compound & symmetry & method & unit cell volume (10 atoms) [Å³] & volume per atom [Å³] \\
\hline
tetragonal Zn4Rh5Mg & P4/mmm & r²SCAN & 135.8 & 13.58 \\